First-principles data

* SrPb2OsO6 (P21/c): r2SCAN mean Bader effective charge QB of Sr 1.63 e, mean Bader effective charge QB of Pb 1.40 e, mean Bader effective charge QB of Os 2.51 e, mean Bader effective charge QB of O -1.16 e
* Al3NO3 (R-3m, No. 166): EV93 computed direct gap Eg,dir 4.743 eV
* Cu2SiS3 (Fdd2, No. 43): r2SCAN electron effective mass along c 0.28 m₀, electron effective mass along the a axis 0.29 m₀, electron effective mass along b 0.47 m₀
* Mg2SiSe4 (I-42m, No. 121): r2SCAN and r2SCAN+rVV10 (remark: signs depend on the cell's orientation) r41 Pockels coefficient -1.57 pm/V, r63 Pockels coefficient -1.27 pm/V
* kyanite (Al2SiO5) (P-1, No. 2), V_Al, 2i, frac. coords. 0.04 0.32 0.3, growth conditions minimizing the defect's E_form: r2SCAN with HSE06 band edges (remark: further charges may be stable) formation energy for EF in the middle of the band gap 1.81 eV
* barium triselenide (BaSe3) (P-421m, No. 113), O_Se, reduced coordinates (0.19, 0.69, 0.48), position 4e: r2SCAN+rVV10 with HSE06 band edges 300 K emission peak width (FWHM) for capture of a VBM hole by the -2 charge state 0.46 eV
* half-Heusler ScAuSn (F-43m, No. 216), V_Sn, in the growth limit that most favours this defect: r2SCAN with HSE06 band edges formation energy E_f of the defect with charge -4 for a Fermi level at the top of the valence band 4.59 eV
* cubic AlP(110)/trigonal MgBr2(0001) junction: r2SCAN+rVV10 work of separation 0.16 J m⁻², shortest nearest-neighbour distance across the interface 3.61 Å, interface dipole potential step ΔV 0.13 eV
* Gd3ONSe2 (C2/m, No. 12), at T = 600 K: r2SCAN κL along a in a single 100 nm grain 1.3 W/(m K), intragrain lattice thermal conductivity along b for a grain size of 100 nm 2.3 W/(m K), lattice thermal conductivity κL of an individual 100 nm crystallite along the c axis 1.1 W/(m K)
* Ni2Rh3O8 (C2/m, No. 12): r2SCAN+U 11 component of the elastic stiffness tensor in Voigt notation 164 GPa, 12 component of the elastic stiffness tensor in Voigt notation 90.4 GPa, 13 component of the elastic stiffness tensor in Voigt notation 113 GPa, 22 component of the elastic stiffness tensor in Voigt notation 328 GPa, 23 component of the elastic stiffness tensor in Voigt notation 98.8 GPa, 33 component of the elastic stiffness tensor in Voigt notation 270 GPa
* ZnO(10-10)–V3Sb interface: r2SCAN with HSE06 band edges (remark: this method failed its lab check) electron Schottky barrier -0.16 eV, hole Schottky barrier 2.66 eV
* NbTe3 (P21/m, No. 11): rev-vdW-DF2 cell volume per atom 27.1 A^3/atom
* MgZrN2 (R-3m, No. 166): r2SCAN+SOC intrinsic charge-carrier density (ni, 900 K) 2.7e+16 cm⁻³
* Rb3InO3 (C2/m): HSE06 computed min. direct gap 3.42 eV, computed band gap in the presence of spin-orbit coupling 3.42 eV
* BaZnGa (C2/m, No. 12): r2SCAN shear modulus of elasticity 15.9 GPa, Young's modulus 41.0 GPa, Poisson ratio (ν) 0.29, mass per unit volume 5.55 g/cm^3, inverse volume compressibility 31.5 GPa, elastic anisotropy (universal index) 3.2
* fibrous red phosphorus(-1 1 1) (P-1, No. 2), outermost layer 12 P, subsurface P, from the bulk band edges: r2SCAN+rVV10 surface electron affinity 3.91 eV
* Sc3Co2Ge7 (Cmmm, No. 65): r2SCAN zz component of the Co electric-field-gradient tensor in its principal axis system -0.98 ×10²¹ V/m², electric field gradient asymmetry η at the cobalt nucleus 0.58, magnitude of the Co quadrupole coupling constant 9.95 MHz, highest NQR transition frequency for Co 2.06 MHz
* Pd6CuZn3 (P21/m, No. 11): r2SCAN (ρλ)_max (worst transport axis) 22.7 ×10⁻¹⁶ Ω m²
* LaAl2Si2 (P-3m1, No. 164): r2SCAN magnetization M 0.00 μB/atom
* TiRuRhAl (F-43m, No. 216), conduction electrons: r2SCAN+SOC (remark: The undoped crystal's own electrons and holes change the coefficient by 10 μV/K or more up to 10¹⁹ per cm³ at 300 K, up to 10²⁰ at 600 K and up to 10²¹ at 900 K, and the second set's often at heavier doping and lower temperature too. Those values hang on the gap, and on giving electrons and holes the same relaxation time. HSE06 gives these bands a gap of 0.45 eV) peak τ-scaled power factor σS²/τ at 300 K 44 ×10¹⁰ W/(m K² s), peak τ-scaled power factor σS²/τ at 600 K 72 ×10¹⁰ W/(m K² s), peak τ-scaled power factor σS²/τ at 900 K 92 ×10¹⁰ W/(m K² s)
* RbBa2P5O15 (Pc, No. 7): r2SCAN B/G ratio 2.00, longitudinal wave speed cL 4.42 km s⁻¹, sound velocity vT (shear mode) 2.42 km s⁻¹, average sound speed v_avg 2.70 km s⁻¹, Debye temperature 324 K, lower limit of lattice thermal conductivity 0.84 W/(m K)
* AgCoF4 (Cmmm): r2SCAN+U electron effective mass for density of states calculations 9.8 m₀, Nc at 300 K 7.7e+20 cm⁻³, ΔE to next CB (same spin) 0.36 eV, hole eff. mass 3.5 m₀, hole density-of-states effective mass 3.6 m₀, effective density of states at the valence band edge at 300 K 1.7e+20 cm⁻³
* Cs2SnBr5Cl (I4mm): r2SCAN+rVV10 distance to the convex hull 2 meV per atom, cohesive energy Ec 3.05 eV atom⁻¹, mass per unit volume 4.43 g/cm^3, formation energy E_f calculated with spin–orbit coupling (SOC) -1.524 eV atom⁻¹
* ordered Hf0.5Zr0.5O2 (I41md, No. 109), p-type conduction: HSE06+SOC Seebeck coefficient at 600 K and a carrier concentration of 1e+18 cm⁻³ 664 μV/K, Seebeck coefficient at 600 K and a carrier concentration of 1e+19 cm⁻³ 467 μV/K, Seebeck coefficient at 600 K and a carrier concentration of 1e+20 cm⁻³ 272 μV/K, Seebeck coefficient at 600 K and a carrier concentration of 1e+21 cm⁻³ 106 μV/K